First-principles data

PET-OMat-S (machine-learned potential) gives Hf2Ta3N5 (R-3m) a unit cell volume (hexagonal axes, 30 atoms) of 333.4 Å³ and a volume per atom of 11.11 Å³.
r²SCAN gives KRh₃Pb₂ (P6/mmm, No. 191) a cell volume (Z = 1) of 130.0 Å³.
r2SCAN+U predicts that 9R-cesium nickel fluoride has a cell volume V (hexagonal axes) of 729.9 Å³, a number of formula units Z of 9 and a volume per atom of 16.22 Å³.
r²SCAN predicts that HfTiZrNi₄Si₄ (Imm2, No. 44) has a unit cell volume of 298.5 Å³ and a number of atoms in the cell of 22.
r2SCAN+U gives LiFeAs₂O₇ (C2, No. 5) a unit cell volume of 257.0 Å³ and a number of atoms in the cell of 22.
r²SCAN predicts that Y₂Ni₂Al (Immm, No. 71) has a unit-cell volume of 186.9 Å³ and a number of atoms in the cell of 10.
r2SCAN+rVV10 predicts that Al3PS3 (Pmn21) has a unit-cell volume (Z = 2) of 298.9 Å³ and a volume per atom of 21.35 Å³.
HSE06+D3 gives HgCdO₂ (C2/m, No. 12) a volume of the conventional unit cell of 120.5 Å³, a number of formula units Z of 2 and a volume per atom of 15.06 Å³.
PET-MAD-S 1.6+D3(BJ) (machine-learned potential) gives K2PbZnF6 (Fm-3m) a unit cell volume (40 atoms) of 672.0 Å³.
PBE predicts that Sc₃InN₄ (P2₁/m, No. 11) has a cell volume (16 atoms) of 190.6 Å³ and a volume per atom of 11.91 Å³.
HSE06 predicts that barium polonide (Fm-3m, No. 225) has a cell volume of 370.7 Å³ and a number of formula units Z of 4.
HSE06 predicts that Mg₄STeSe₂ (Amm2, No. 38) has a cell volume of 433.7 Å³ and a number of formula units Z of 2.
r2SCAN+rVV10 predicts that YCuOSe (P4/nmm) has a unit cell volume (Z = 2) of 129.3 Å³.
GFN1-xTB (tight binding) gives beta-tin silicon (I4₁/amd, No. 141) a volume of the unit cell of 67.31 Å³ and a number of atoms in the cell of 4.
r²SCAN predicts that LuHfF₇ (P2₁/c, No. 14) has a unit cell volume of 522.4 Å³ and a number of formula units Z of 4.
EAM (force field) gives Ag₇Cu (Fmmm, No. 69) a unit cell volume of 529.9 Å³ and a number of formula units Z of 4.